Computed values

At the MACE-MPA-0 (machine-learned potential) level, Cu2MgNd2 (space group P4/mbm) shows a conventional cell volume (10 atoms) of 234.7 Å³ and a volume per atom of 23.47 Å³.

According to DFT (r2SCAN), I3Li6N (space group I4/m) has a conventional cell volume (20 atoms) of 431.5 Å³.